## glassy ZrSiO4, substitutional P impurity at the Si site, mean over sites, Fermi level at the valence band's top, against black P and Si
DFT-r2SCAN results
remark: the same calculation in HSE06 failed its lab check; a learned potential made the glass
formation energy in charge state +1: -0.42 eV
formation energy in charge state 0: 3.48 eV
formation energy in charge state -1: 6.29 eV

## glassy Al2HfO5, interstitial H atom, mean over sites, Fermi level at the valence band's top, against H2 molecules
DFT-r2SCAN results
remark: the same calculation in HSE06 failed its lab check; a learned potential made the glass
formation energy in charge state +1: -2.27 eV
formation energy in charge state 0: 2.04 eV
formation energy in charge state -1: 3.86 eV

## glassy HfO2, interstitial Ti atom, mean over sites, Fermi level at the valence band's top, against ω-Ti
DFT-r2SCAN results
remark: the same calculation in HSE06 failed its lab check; a learned potential made the glass
formation energy in charge state +4: -10.98 eV
formation energy in charge state +3: -8.72 eV
formation energy in charge state +2: -5.60 eV
formation energy in charge state +1: -2.05 eV
formation energy in charge state 0: 1.82 eV

## glassy Ga2O3, interstitial Ti atom, mean over sites, Fermi level at the valence band's top, against ω-Ti
DFT-r2SCAN results
remark: the same calculation in HSE06 failed its lab check; a learned potential made the glass; only 1 of 6 sites gave a value
formation energy in charge state 0: -0.44 eV